DFT results

When a film with its surfaces parallel to the (110) planes of Pt₃Pd₂ (about 8 Å thick ({100} on the underlying cubic axes), with Ni for the outermost Pd) is calculated with HISS, the calculated bandgap is 0.00 eV.